DFT results

With PBEsol, we obtain for Na2MgHgF6 in R3 a unit-cell volume (hexagonal axes, 30 atoms) of 402.3 Å³ and a volume per atom of 13.41 Å³.
With PET-OMat-S (machine-learned potential), we obtain for monoclinic Pb3SSe2 in #15 a unit cell volume (24 atoms) of 696.9 Å³ and a volume per atom of 29.04 Å³.
Calculations on tetragonal nickel orthotitanate (Ni2TiO4) in #139 with r2SCAN+U yield a unit cell volume of 139.7 Å³, a number of atoms in the cell of 14 and a volume per atom of 9.980 Å³.
Calculations on rhombohedral Ca2RhPt3 in #166 with r2SCAN yield a unit-cell volume (hexagonal axes, Z = 3) of 330.0 Å³.
With r2SCAN, we obtain for monoclinic ScMoO4Br in #12 a volume of the conventional unit cell (28 atoms) of 553.3 Å³.
With PBEsol, we obtain for NiIr3Co4 in C222 a unit cell volume of 188.5 Å³, a number of formula units Z of 2 and a volume per atom of 11.78 Å³.
Calculations on hexagonal MnPtGa in P63/mmc with vdW-DF2 yield a unit cell volume of 99.96 Å³, a number of formula units Z of 2 and a volume per atom of 16.66 Å³.
With r2SCAN+rVV10, we obtain for tetragonal NbNiPd in #107 a cell volume V (6 atoms) of 86.11 Å³.
With r2SCAN, we obtain for orthorhombic CaLaV2O6 in #44 a cell volume (Z = 2) of 226.2 Å³.
Calculations on rhombohedral Be3HgZn3Te7 in #160 with PBEsol yield a cell volume V (hexagonal axes) of 1103 Å³ and a number of atoms in the cell of 42.
With r2SCAN+rVV10, we obtain for orthorhombic ZrHCl2 in #63 a unit-cell volume of 364.6 Å³ and a number of atoms in the cell of 16.
Calculations on monoclinic rhodium silicide (RhSi) in #14 with PBE yield a volume of the conventional unit cell (8 atoms) of 107.5 Å³ and a volume per atom of 13.44 Å³.